Calculated properties

| compound | space group | system | theory | remark | result |
|---|---|---|---|---|---|
| zircon-type ThSiO4 | - | - | DFT (r2SCAN) | - | band-gap shift per unit pressure 20.5 meV/GPa; theoretical volumetric deformation potential of the energy gap -3.55 eV; theoretical aV (lowest direct gap) -5.01 eV; modulus of hydrostatic compression 173 GPa |
| Hf3SnO8 | P1, No. 1 | - | hybrid DFT (HSE06) | - | theoretical minimum direct energy gap 5.37 eV |
| Pd5Ag2Au5 | C2/m | - | DFT (r2SCAN) | - | shortest Pd–Ag distance 2.82 Å; shortest Pd–Au distance 2.82 Å |
| Cs2TlYBr6 | P2_1/c, No. 14 | - | r²SCAN+rVV10 | - | convex hull distance ΔE_hull 22 meV atom⁻¹; atomization energy per atom 3.62 eV atom⁻¹; mass density 4.40 g cm⁻³; heat of formation with spin-orbit effects included -1.887 eV atom⁻¹ |
| AgCu4 | C2/m, No. 12 | (001) face, 8.2 Å thick film | DFT (r2SCAN) | - | mean nearest-neighbour (NN) spacing 2.488 Å; film thickness t from the outermost nuclear positions 7.145 Å; shortest interatomic distance 2.439 Å |
| Pd3Ni3GeSi5 | P4mm | -3.6% uniaxial strain along [110] | DFT (r2SCAN) | - | mean density of states in a window of roughly ±0.4 eV centred on EF 0.285 states/eV per atom; strain energy per atom 13.55 meV atom⁻¹; tension-positive uniaxial stress -9.086 GPa |
| chalcopyrite MgSnAs2 | I-42d | bands: hse06, direction: fastest, kelvin: 600, field: 100, length: 50, height: 0.78 | ensemble Monte Carlo (on r²SCAN's valleys corrected by HSE06, with an input set by hand) | with an input chosen by hand | electron peak velocity v_peak at 600 K 1.273 10⁷ cm/s; electric field to reach 90% of the maximum electron drift velocity at 600 K 9.3 kV/cm; field of maximum electron drift velocity E_peak (T = 600 K) 13 kV/cm; relative decrease in electron velocity between the peak-velocity field and twice that field at 600 K 31 %; electron drift velocity at 100 kV/cm and 600 K 0.39 10⁷ cm/s; average energy per electron at 600 K in an electric field of 100 kV/cm 0.818 eV |
| C14H28N2O6 | P-1, No. 2 | - | r²SCAN+rVV10 | - | nitrogen 2p occupation number per atom 3.6; nitrogen 2p band centre (filled states only, valence band top at zero) -6.64 eV |
| Y2AuGe2 | C2/m, No. 12 | - | DFT (r2SCAN) | - | ρ × λ (worst axis) 38.3 ×10⁻¹⁶ Ω m²; transport spin polarization 22 % |
| AgCdAlTe3 | Cm | In on Cd's site, in the growth that favours it most | r²SCAN+rVV10 with HSE06 band edges | - | formation energy at the VBM for charge state +1 -0.15 eV; formation energy at the VBM for charge state -1 2.20 eV |
| BiInSeS2 | P2_1/m, No. 11 | - | r²SCAN+rVV10 | - | Vzz at the Bi nucleus 9.87 ×10²¹ V/m²; EFG asymmetry (Bi) 0.49; magnitude of CQ(Bi) 101 MHz; highest NQR transition frequency for Bi 16.4 MHz; Vzz at the In nucleus -5.54 ×10²¹ V/m²; EFG asymmetry (In) 0.99 |
| cuprite (Cu2O) | - | (Cl_O + Mg_Cu) complex | DFT (r2SCAN) | Cl_O–Mg_Cu can rearrange into a lower defect; the host may rearrange around Cl_O(-1) | binding energy of the complex (Cl_O (q = -1) + Mg_Cu (q = 0) → (Cl_O–Mg_Cu) (q = -1), positive if bound) 0.59 eV |
| K3OsH7 | Fmm2 | - | r²SCAN shifted to the HSE06 gap | - | direct-transition absorption onset at α = 1 × 10⁴ cm⁻¹ 4.50 eV; theoretical absorption threshold measured from the band-gap energy 0.47 eV; direct-transition absorption onset at α = 10 × 10⁴ cm⁻¹ 5.45 eV; α_dir(589 nm) 0.00 per μm; ideal PCE at 0.5 μm absorber thickness (direct transitions only) 0.0 % |
| CsCl-type TiCo | - | - | DFT (r2SCAN) | - | vibrational free energy at 50 K 39 meV atom⁻¹; vibrational free energy at 100 K 37 meV atom⁻¹; vibrational free energy at 200 K 24 meV atom⁻¹; vibrational free energy at 298 K 1 meV atom⁻¹; vibrational free energy at 600 K -112 meV atom⁻¹; vibrational free energy at 1000 K -321 meV atom⁻¹ |
| CuScSb2S5 | Cmc21 | - | r²SCAN+rVV10 | - | convex hull distance ΔE_hull 16 meV atom⁻¹; atomization energy per atom 4.09 eV atom⁻¹; mass density 4.29 g cm⁻³; heat of formation with spin-orbit effects included -0.829 eV atom⁻¹ |
| CoIrPd | Pmmn, No. 59 | - | r²SCAN + spin-orbit coupling | - | MAE/V 3.81 MJ/m³; magnetocrystalline energy 0.96 meV per magnetic atom; anisotropy field Ba 16 T; magnetic hardness parameter √(K/(μ₀M_s²)) 3.56; upper limit of the energy product 75 kJ/m³; total spin magnetisation (μ₀M_spin) 0.61 T |
| P2_1/c Co2Al9(001)/Pm-3m NdHg(100) junction | - | - | r²SCAN+rVV10 | - | work of separation (WoS) 2.51 J/m^2; shortest nearest-neighbour distance across the interface 2.47 Å; junction contact potential 1.14 eV |
| MgCr2F12 | P-1, No. 2 | - | r²SCAN+U+rVV10 | - | magnitude of CQ(Cr) 38.7 MHz; highest NQR transition frequency for Cr 20.0 MHz |
| chalcopyrite CuAlS2 | - | S_i, in the growth regime where the defect forms most readily | r²SCAN with HSE06 band edges | further charges may be stable | defect formation energy with EF halfway between the VBM and CBM 2.58 eV |
| Cs2Y2SeS3 | P3m1 | - | r²SCAN+rVV10 | - | sulfur 3p band centre (filled states only, valence band top at zero) -1.70 eV |
| Na3Eu(CO3)3 | Ama2 | - | r²SCAN and HSE06 | - | position of the strongest infrared absorption band 1459 cm⁻¹; integrated intensity of the strongest infrared absorption band 2361 km/mol; total IR intensity 10927 km/mol; wavenumber of the highest-lying longitudinal polar phonon 1582 cm⁻¹ |
| SrAg4P2 | R-3m, No. 166 | - | DFT (r2SCAN) | - | elastic shear modulus 23.7 GPa; Young's modulus 64.1 GPa; transverse contraction ratio 0.35; mass density 6.94 g cm⁻³; modulus of hydrostatic compression 70.9 GPa; universal anisotropy factor AU 3.2 |
| Sr2CoH5 | I4mm, No. 107 | - | DFT (r2SCAN) | - | theoretical minimum direct energy gap 0.44 eV |
| Ti3Fe8Pt | P3m1 | - | DFT (r2SCAN) | - | theoretical Eg (with SOC) 0.00 eV |
| K2MgI2Br2 | C2/m, No. 12 | - | hybrid DFT (HSE06) | - | theoretical energy gap 4.6 eV |
| RbScO2 | P63/mmc | at 1.5 GPa | hybrid DFT (HSE06) | - | relative volume change -1.389 % |
| C12N2Br2F8 | P2_1/c, No. 14 | - | r²SCAN+rVV10 | - | magnitude of CQ(Br) 626 MHz; highest NQR transition frequency for Br 314 MHz |
| LaPS4 | I4_1/acd, No. 142 | Cl_S, Wyckoff position 32g (0.1, 0.11, 0.0) | r²SCAN+rVV10 with HSE06 band edges | - | number of unpaired electrons in the +1 charge state 0.00; number of unpaired electrons in the 0 charge state 1; number of unpaired electrons in the -1 charge state 0.00 |
| Ag2CuGeS4 | I-4 | (101) surface, ending in half a plane of Ag over S and Cu | DFT (r2SCAN) | - | work function 5.8 eV |
| CaCrMnC2 | I-4m2, No. 119 | - | r²SCAN + spin-orbit coupling | - | MAE/V 1.11 MJ/m³; magnetocrystalline energy 0.23 meV per magnetic atom |
| Al0.4375Ga0.5625N/AlN heterostructure, (0001) orientation, at the in-plane lattice constant of GaN | - | - | HSE06 + spin-orbit coupling | - | band offset CBM(AlN) − CBM(Al0.4375Ga0.5625N) 0.864 eV; theoretical energy gap of Al0.4375Ga0.5625N 4.00 eV; theoretical energy gap of AlN 5.08 eV |
| TmCoSi2 | Cmcm, No. 63 | - | DFT (r2SCAN) | - | average interband ε₂ between 800 and 2500 nm 24 |